DFT results

[vdW-DF3-opt2] V₂AlC MAX phase (P6₃/mmc): compression modulus = 179 GPa; vs measured: bulk modulus = 152 GPa (sound velocities)
[r2SCAN+rVV10] Nb1 S1 Te1 (Cm): formation enthalpy = -0.9 eV atom⁻¹